Q: What does DFT (PBEsol) give for orthorhombic Cs2PdS2 (Immm, no. 71)?
A: The unit-cell volume is 279.4 Å³ and the number of formula units Z is 2.

Task: estimate the r2SCAN meta-GGA result for monoclinic CuV2Se4 (C2/m, no. 12).
Answer: unit-cell volume 251.3 Å³, number of atoms in the cell 14 and volume per atom 17.95 Å³

Task: estimate the PET-OMat-S (machine-learned potential) result for ZnAl2Te4 (P-42m).
Answer: volume of the unit cell (Z = 1) 220.3 Å³

Q: What does r2SCAN meta-GGA give for rhombohedral NaRhF6 (R-3, no. 148)?
A: The unit-cell volume (hexagonal axes) is 336.9 Å³ and the number of atoms in the cell is 24.

Task: estimate the r2SCAN meta-GGA result for Ca2PtGe (Amm2).
Answer: volume of the conventional unit cell (8 atoms) 199.1 Å³

Q: What does MACE-MPA-0 (machine-learned potential) give for Ni3Zn3Ga2 (Pmmm)?
A: The conventional cell volume is 102.8 Å³, the number of atoms in the cell is 8 and the volume per atom is 12.85 Å³.

Task: estimate the r2SCAN meta-GGA result for orthorhombic PtAsS (Pca21, no. 29).
Answer: cell volume V (12 atoms) 215.8 Å³

Q: What does PET-MAD-S 1.6 (machine-learned potential) give for cubic FrKAlAgCl6 (F-43m, no. 216)?
A: The unit cell volume is 1053 Å³, the number of atoms in the cell is 40 and the volume per atom is 26.32 Å³.

Task: estimate the r2SCAN meta-GGA result for tetragonal Co8Ni (I4/mmm, no. 139).
Answer: volume of the conventional unit cell 194.8 Å³ and number of atoms in the cell 18

Task: estimate the r²SCAN+SOC result for trigonal Ag3O (P-31m, no. 162).
Answer: unit cell volume 121.8 Å³ and number of formula units Z 2

Task: estimate the PET-MAD-S 1.6 (machine-learned potential) result for tetragonal Cu2HgSiS4 (I-42m, no. 121).
Answer: volume of the conventional unit cell (Z = 2) 307.3 Å³

Q: What does r2SCAN meta-GGA give for trigonal MnThN2 (P3121, no. 152)?
A: The unit-cell volume (12 atoms) is 172.1 Å³.

Task: estimate the r2SCAN meta-GGA result for tetragonal TiCoRh4Zn2 (P4/mmm, no. 123).
Answer: unit cell volume (8 atoms) 107.9 Å³ and volume per atom 13.49 Å³

Task: estimate the DFT-LDA result for rhombohedral Hg2STe (R-3m, no. 166).
Answer: conventional cell volume (hexagonal axes) 275.9 Å³ and number of formula units Z 3

Task: estimate the r2SCAN meta-GGA result for orthorhombic Li3SbTe4 (Cmmm, no. 65).
Answer: cell volume V 411.8 Å³ and number of formula units Z 2

Q: What does r²SCAN+rVV10 give for orthorhombic CsNa2AlSb2 (Ibam, no. 72)?
A: The volume of the conventional unit cell is 809.5 Å³, the number of atoms in the cell is 24 and the volume per atom is 33.73 Å³.

Task: estimate the r²SCAN+rVV10 result for rock-salt neodymium bismuthide.
Answer: volume of the unit cell (Z = 4) 271.7 Å³

Task: estimate the revTPSS result for Ti (Im-3m).
Answer: unit cell volume (2 atoms) 33.12 Å³

Q: What does DFT (PBE) give for α-NbPd3?
A: The unit-cell volume is 124.8 Å³, the number of atoms in the cell is 8 and the volume per atom is 15.60 Å³.

Q: What does DFT-LDA give for C15 ZrMo2?
A: The cell volume V is 420.4 Å³ and the number of atoms in the cell is 24.

Task: estimate the DFT (PBEsol) result for hexagonal Mg2AgAl (P63/mmc, no. 194).
Answer: unit-cell volume 152.3 Å³ and number of formula units Z 2

Q: What does r2SCAN meta-GGA give for tetragonal La2MgAu4Zn3 (P-4m2, no. 115)?
A: The unit cell volume is 212.2 Å³ and the number of formula units Z is 1.

Q: What does HSE06 hybrid DFT give for rhombohedral BiAlO3 (R3c, no. 161)?
A: The unit cell volume (hexagonal axes, 30 atoms) is 333.0 Å³.

Q: What does r2SCAN meta-GGA give for antiperovskite Cr3GaN?
A: The conventional cell volume (Z = 1) is 55.01 Å³.

Task: estimate the DFT (PBE) result for hexagonal rhenium diboride.
Answer: unit cell volume (6 atoms) 54.95 Å³ and volume per atom 9.158 Å³

Q: What does r2SCAN meta-GGA give for BiPO4 (C2/c)?
A: The unit cell volume is 283.2 Å³ and the number of formula units Z is 4.

Task: estimate the DFT (PBEsol) result for tetragonal Cs2HgInBr6 (P4/mmm, no. 123).
Answer: cell volume 348.5 Å³ and number of formula units Z 1

Task: estimate the r2SCAN meta-GGA result for monoclinic GaAl2PSb2 (Cm, no. 8).
Answer: unit cell volume 311.6 Å³ and number of formula units Z 2

Q: What does CHGNet 0.3.0 (machine-learned potential) give for trigonal SrGaGeH (P3m1, no. 156)?
A: The unit-cell volume (Z = 1) is 80.25 Å³.

Q: What does DFT (PBEsol) give for tetragonal La2CaAl (P4/mmm, no. 123) (remark: doubtful: it relaxed to a cell whose proportions differ from the given one's by over 8%)?
A: The unit-cell volume (Z = 1) is 130.0 Å³ and the volume per atom is 32.49 Å³.

Task: estimate the vdW-DF3-opt2 result for B2 TiRu (Pm-3m).
Answer: cell volume V (Z = 1) 28.64 Å³

Task: estimate the SevenNet-l3i5+D3(BJ) (machine-learned potential) result for orthorhombic bromine trifluoride (Cmc21, no. 36).
Answer: conventional cell volume 249.2 Å³ and number of formula units Z 4